Calculated properties

MACE-MPA-0 (machine-learned potential) predicts that tetragonal CuHf3Mg2 (No. 123) has a shear modulus (Hill average) of 35.52 GPa, a Young's modulus (Hill average) of 92.10 GPa, an elastic constant C11 of 124.3 GPa, an elastic constant C12 of 43.12 GPa, an elastic constant C13 of 65.33 GPa and an elastic constant C33 of 85.62 GPa.

PET-MAD-S 1.6 (machine-learned potential) gives Ag2CuAl4 (P4/mmm) a shear modulus (Hill average) of 29.09 GPa, a Young's modulus (Hill average) of 79.49 GPa, an elastic constant C11 of 160.9 GPa, an elastic constant C12 of 46.67 GPa, an elastic constant C13 of 89.73 GPa and an elastic constant C33 of 117.7 GPa.